| Crystal | Symmetry | Theory | Unit cell volume [Å³] | Number of formula units Z |
|---|---|---|---|---|
| Sr2InBiO2Te3 | Cm | HSE06 | 508.7 | 2 |